First-principles data

| crystal | symmetry | system | functional | result |
|---|---|---|---|---|
| silicon-I | - | O in an interstitial position (O_i) | DFT-HSE06 | M_tot (q = 0) 0 μB |
| tetragonal SrCo4Al8 | I4/mmm | - | DFT-r2SCAN | intraband plasma frequency 3.61 eV; v_F,rms 4.18 ×10⁵ m/s; product of electrical resistivity ρ and carrier mean free path λ 18.5 ×10⁻¹⁶ Ω m²; smallest principal plasma frequency 3.39 eV; plasma frequency along the direction where it is highest 3.72 eV; ρ × λ (best axis) 18.4 ×10⁻¹⁶ Ω m² |